Calculated properties

rhombohedral titanium indium boride (Ti₂InB₆) (space group R3̄m)
functional: r²SCAN
volume of the unit cell (hexagonal axes): 253.0 Å³
number of formula units Z: 3